First-principles data

BeZr₄P (I422) / r2SCAN / magnetic moment per formula unit: 0.00 μB
Li2Cd(CN2)2 (P-3m1) / HSE06 / magnetic moment per formula unit: 0.00 μB
MnRuCo2Pb2 (P-3m1) / LDA (remark: another spin order may be lower) / magnetic moment per formula unit: 5.41 μB
Ca3Ti2O7 (Cmc21) / HSE06+D3 / magnetic moment per formula unit: 0.00 μB